{"formula": "rhombohedral NbTe8Zr3", "sg": "No. 166", "case": "freestanding sheet, 1L nanosheet", "xc": "rVV10", "cleavage energy Ecl [J/m2]": 0.4}